| Formula | Symmetry | Case | Theory | Result |
|---|---|---|---|---|
| copper(II) pyrovanadate | #12 | - | r2SCAN | electron density-of-states effective mass 4.1 m_e; effective density of states for electrons at room temperature 2.1e+20 cm^-3; gap to the next-higher conduction band in the same spin channel 1.31 eV; hole effective mass 7.6 m_e; hole density-of-states effective mass 11 m_e; N$_v$ at room temperature 8.9e+20 cm^-3 |
| LaGe$_5$(011) slab | #71 | outermost layer Ge, subsurface La | r2SCAN | vacuum work function 4.14 eV |
| CoP | Pnma | (011) surface | r2SCAN | r²SCAN adsorption energy of H -0.20 eV; r2SCAN E$_{ad}$(CO) -0.99 eV; atomic hydrogen adsorption energy minus CO adsorption energy from the r²SCAN meta-GGA 0.79 eV |
| Pb2PdCl6 | P21/c | - | r2SCAN+rVV10 | specific heat at constant volume at 298 K 0.291 J/g·K |